## RuPd2NiGe2 [#115], +0.5% uniaxial strain along [001]
HISS results
calculated band gap: 0.0 eV

## Na3SmMn3O3(AsO4)3 [P63/m]
HSE06 results
remark: 4f levels left out
calculated band gap: 3.1 eV

## ordered Na0.5Li0.5Te0.5Se1.5 [#11]
HSE06 results
calculated band gap: 1.1 eV

## Ni4AgAl5 [#123]
LDA (VWN) results
calculated band gap: 0.0 eV